First-principles data

Formula & Space group & Functional & Result \\
\hline
Rb3Li2VF8 & P-3m1 & r²SCAN+U & hole effective density of states (Nv) at 300 K 1.7e+21 cm^-3; valence-band separation Ev1 − Ev2 within the VBM spin channel 0.00 eV; separation of the valence-band edges of the two spin channels 1.54 eV \\
Mg3MnO2(BO3)2 & C2/m & r²SCAN+U & hole effective density of states (Nv) at 300 K 2.5e+19 cm^-3; valence-band separation Ev1 − Ev2 within the VBM spin channel 0.45 eV; separation of the valence-band edges of the two spin channels 0.12 eV \\
Rb2MoF6 & P-3m1 & r²SCAN+U & hole effective density of states (Nv) at 300 K 1e+21 cm^-3; valence-band separation Ev1 − Ev2 within the VBM spin channel 0.00 eV; separation of the valence-band edges of the two spin channels 2.99 eV \\
MnTiO4 & I-4m2 & r²SCAN+U & hole effective density of states (Nv) at 300 K 1.1e+20 cm^-3; valence-band separation Ev1 − Ev2 within the VBM spin channel 0.30 eV; separation of the valence-band edges of the two spin channels 0.12 eV \\
CeSe2Cl2 & C2/m & r²SCAN+rVV10 & hole effective density of states (Nv) at 300 K 5.8e+20 cm^-3; VB1–VB2 splitting 0.56 eV \\
Ba3ZnIrO6 & C2/c & r²SCAN & hole effective density of states (Nv) at 300 K 7.7e+19 cm^-3; valence-band separation Ev1 − Ev2 within the VBM spin channel 0.28 eV; separation of the valence-band edges of the two spin channels 0.18 eV \\
Mn2VO4 & P1 & r²SCAN+U & hole effective density of states (Nv) at 300 K 1.2e+20 cm^-3; valence-band separation Ev1 − Ev2 within the VBM spin channel 0.02 eV; separation of the valence-band edges of the two spin channels 1.18 eV \\
Na3GdCl6 & R3 & r²SCAN+rVV10 & hole effective density of states (Nv) at 300 K 1.4e+20 cm^-3; valence-band separation Ev1 − Ev2 within the VBM spin channel 0.00 eV; separation of the valence-band edges of the two spin channels 0.13 eV \\
InW4Se8 & F-43m & r²SCAN & hole effective density of states (Nv) at 300 K 5.7e+20 cm^-3; valence-band separation Ev1 − Ev2 within the VBM spin channel 0.00 eV; separation of the valence-band edges of the two spin channels 0.09 eV \\
K2Pu2ZrSe6 & C2/m & r²SCAN+rVV10 & hole effective density of states (Nv) at 300 K 1.6e+19 cm^-3; valence-band separation Ev1 − Ev2 within the VBM spin channel 0.17 eV; separation of the valence-band edges of the two spin channels 1.28 eV \\
NiF3 & R-3 & r²SCAN+U & hole effective density of states (Nv) at 300 K 7.5e+20 cm^-3; valence-band separation Ev1 − Ev2 within the VBM spin channel 0.08 eV; separation of the valence-band edges of the two spin channels 0.10 eV \\
Cs2LaCeS4 & P-3m1 & r²SCAN+rVV10 & hole effective density of states (Nv) at 300 K 1.2e+21 cm^-3; valence-band separation Ev1 − Ev2 within the VBM spin channel 2.06 eV; separation of the valence-band edges of the two spin channels 2.08 eV \\
MgMn2Sb4O12 & P1 & r²SCAN+U & hole effective density of states (Nv) at 300 K 4.5e+20 cm^-3; valence-band separation Ev1 − Ev2 within the VBM spin channel 0.22 eV; separation of the valence-band edges of the two spin channels 0.28 eV \\
BaAcPuO6 & P-31c & r²SCAN & hole effective density of states (Nv) at 300 K 2.5e+20 cm^-3; valence-band separation Ev1 − Ev2 within the VBM spin channel 0.13 eV; separation of the valence-band edges of the two spin channels 0.03 eV \\
Ba5AlRh2O11 & Pnma & r²SCAN & hole effective density of states (Nv) at 300 K 1.6e+20 cm^-3; valence-band separation Ev1 − Ev2 within the VBM spin channel 0.00 eV; separation of the valence-band edges of the two spin channels 0.36 eV \\
AgNiScF6 & P-31c & r²SCAN+U & hole effective density of states (Nv) at 300 K 2.5e+21 cm^-3; valence-band separation Ev1 − Ev2 within the VBM spin channel 0.00 eV; separation of the valence-band edges of the two spin channels 0.02 eV \\
Cs2NaPu3O12 & R-3m & r²SCAN & hole effective density of states (Nv) at 300 K 2.7e+20 cm^-3; valence-band separation Ev1 − Ev2 within the VBM spin channel 0.19 eV; separation of the valence-band edges of the two spin channels 0.09 eV \\
Mg2CrO4 & C2/c & r²SCAN+U & hole effective density of states (Nv) at 300 K 2.3e+20 cm^-3; valence-band separation Ev1 − Ev2 within the VBM spin channel 0.10 eV; separation of the valence-band edges of the two spin channels 0.91 eV \\
Na3Ca2NpS6 & C2/m & r²SCAN & hole effective density of states (Nv) at 300 K 2.4e+20 cm^-3; valence-band separation Ev1 − Ev2 within the VBM spin channel 0.11 eV; separation of the valence-band edges of the two spin channels 0.58 eV \\
UIBrF & R3m & r²SCAN+rVV10 & hole effective density of states (Nv) at 300 K 2e+21 cm^-3; valence-band separation Ev1 − Ev2 within the VBM spin channel 0.08 eV; separation of the valence-band edges of the two spin channels 2.20 eV \\
Na2VO(SO4)2 & P212121 & r²SCAN+U & hole effective density of states (Nv) at 300 K 6.3e+20 cm^-3; valence-band separation Ev1 − Ev2 within the VBM spin channel 0.00 eV; separation of the valence-band edges of the two spin channels 0.95 eV \\
FrAm(SeO4)2 & P-1 & r²SCAN & hole effective density of states (Nv) at 300 K 6.5e+20 cm^-3; valence-band separation Ev1 − Ev2 within the VBM spin channel 0.02 eV; separation of the valence-band edges of the two spin channels 2.10 eV \\
K2Mn(PO4)2 & P-3 & r²SCAN+U & hole effective density of states (Nv) at 300 K 2.4e+21 cm^-3; valence-band separation Ev1 − Ev2 within the VBM spin channel 0.00 eV; separation of the valence-band edges of the two spin channels 0.03 eV \\
Cs4(O2)F3 & C2/c & r²SCAN+rVV10 & hole effective density of states (Nv) at 300 K 9.9e+20 cm^-3; valence-band separation Ev1 − Ev2 within the VBM spin channel 0.00 eV; separation of the valence-band edges of the two spin channels 0.45 eV \\